First-principles data

Crystal, Space group, Functional, "Unit cell volume (hexagonal axes, Z = 3) [Å³]"
Cd4Mg3S2Se5, R3m, HSE06, 885.0